PBEsol gives NbRuNiCu [P-1, triclinic] a unit cell volume (Z = 1) of 52.04 Å³ and a volume per atom of 13.01 Å³.